We ran HSE06+D3(BJ) on NbPt2S5Se in P3m1, no. 156 and found that its unit cell volume is 162.3 Å³ and its number of atoms in the cell is 9.

We ran GGA-PBEsol on Sr2GeF8 in C2/m, no. 12 and found that its unit cell volume (22 atoms) is 323.3 Å³.

We ran r²SCAN+rVV10 on GeSbTe3 in R3m, no. 160 and found that its unit cell volume (hexagonal axes, Z = 3) is 451.1 Å³.

When V4O5 in I4/m, no. 87 is calculated with r2SCAN meta-GGA, the unit cell volume is 189.2 Å³, the number of formula units Z is 2 and the volume per atom is 10.51 Å³.

We ran r2SCAN meta-GGA on Ba5Bi2O2 in P4/mmm, no. 123 and found that its unit cell volume (9 atoms) is 309.9 Å³.

When TaWZr2C4 in Pmm2, no. 25 is calculated with r²SCAN-L, the unit cell volume is 98.01 Å³ and the number of atoms in the cell is 8.

We ran r²SCAN+rVV10 on In4As3P in P-43m, no. 215 and found that its unit cell volume is 219.4 Å³ and its number of formula units Z is 1.

We ran r2SCAN meta-GGA on ScFeCo in Imma, no. 74 and found that its unit cell volume is 170.8 Å³ and its number of atoms in the cell is 12.

We ran r²SCAN+D3(BJ)-ATM on SnSSe in P2/m, no. 10 and found that its unit cell volume (Z = 2) is 149.7 Å³.

When MgCd2STeSe in C2/c, no. 15 is calculated with r2SCAN meta-GGA, the unit cell volume (Z = 4) is 560.3 Å³ and the volume per atom is 23.34 Å³.

When Ga6NSb3As2 in Pm, no. 6 is calculated with r2SCAN meta-GGA, the unit cell volume (12 atoms) is 283.4 Å³ and the volume per atom is 23.62 Å³.

When BaCeNi2Si2 in P-3m1 is calculated with GGA-PBE, the unit cell volume (6 atoms) is 128.2 Å³.

When Na2ZrS3 in C2/m, no. 12 is calculated with r²SCANh, the unit cell volume (Z = 4) is 503.3 Å³.

We ran GGA-PBEsol on Cs2NaFeCl6 double perovskite in Fm-3m and found that its unit cell volume (40 atoms) is 1080 Å³ and its volume per atom is 27.00 Å³.

We ran r2SCAN meta-GGA on Zn2STe in R3m, no. 160 and found that its unit cell volume (hexagonal axes) is 287.1 Å³ and its number of formula units Z is 3.

When Cs2BiTe3 in Cmcm is calculated with r²SCAN+rVV10, the unit cell volume (24 atoms) is 1099 Å³.